| crystal | symmetry | theory | result |
|---|---|---|---|
| CsAg3Te2 | C2/m | GGA-PBEsol | unit cell volume (12 atoms) 443.0 Å³ |
| LuSc3Zn2In2 | I4mm | r²SCAN | unit cell volume 334.1 Å³; number of formula units Z 2; volume per atom 20.88 Å³ |
| SiS2 | C2/m | rev-vdW-DF2 | unit cell volume 312.5 Å³; number of atoms in the cell 18 |
| BiSc2O5 | P1 | r²SCAN+rVV10 | unit cell volume 822.4 Å³; number of atoms in the cell 64 |